{"compound": "Ni8Sc3Sn", "space_group": "R3m", "method": "DFT (r2SCAN)", "DOS(EF) (with SOC) [per eV per atom]": 0.83}
{"compound": "Bi3MnSe6", "space_group": "P2_1/m", "method": "r²SCAN+rVV10", "DOS(EF) (with SOC) [per eV per atom]": 0.34}
{"compound": "CoF2I", "space_group": "C2/m", "method": "r²SCAN+U+rVV10", "DOS(EF) (with SOC) [per eV per atom]": 0.15}
{"compound": "Y3Mg3PtGa2", "space_group": "P-62m", "method": "DFT (r2SCAN)", "DOS(EF) (with SOC) [per eV per atom]": 0.56}
{"compound": "CrFrN2", "space_group": "Fd-3m", "method": "DFT (r2SCAN)", "DOS(EF) (with SOC) [per eV per atom]": 0.25}
{"compound": "AlAu6Ti2", "space_group": "P4_2/mnm", "method": "DFT (r2SCAN)", "DOS(EF) (with SOC) [per eV per atom]": 0.51}
{"compound": "NiPtSi2", "space_group": "P4mm", "method": "DFT (r2SCAN)", "DOS(EF) (with SOC) [per eV per atom]": 0.22, "atomisation energy per atom including spin-orbit effects [eV atom⁻¹]": 5.20}
{"compound": "AgHgITe", "space_group": "R3m", "method": "r²SCAN+rVV10", "DOS(EF) (with SOC) [per eV per atom]": 0.002}
{"compound": "Au4Ba2In3Zn", "space_group": "P-4m2", "method": "DFT (r2SCAN)", "DOS(EF) (with SOC) [per eV per atom]": 0.60}
{"compound": "TiRh8Sn2", "space_group": "Immm", "method": "DFT (r2SCAN)", "DOS(EF) (with SOC) [per eV per atom]": 0.51}
{"compound": "Rh2AgSn", "space_group": "Fm-3m", "method": "DFT (r2SCAN)", "DOS(EF) (with SOC) [per eV per atom]": 0.40}
{"compound": "Mo2RhTa6", "space_group": "C2/m", "method": "DFT (r2SCAN)", "DOS(EF) (with SOC) [per eV per atom]": 0.37}
{"compound": "AuCGeSc4", "space_group": "Cmcm", "method": "DFT (r2SCAN)", "DOS(EF) (with SOC) [per eV per atom]": 0.47}
{"compound": "Au3Ba2Zn5", "space_group": "Ibam", "method": "DFT (r2SCAN)", "DOS(EF) (with SOC) [per eV per atom]": 0.46}
{"compound": "CuPt3Sc4", "space_group": "R-3m", "method": "DFT (r2SCAN)", "DOS(EF) (with SOC) [per eV per atom]": 0.44, "atomisation energy per atom including spin-orbit effects [eV atom⁻¹]": 5.49}
{"compound": "Al4Au3MgSr2", "space_group": "P-4m2", "method": "DFT (r2SCAN)", "DOS(EF) (with SOC) [per eV per atom]": 0.43}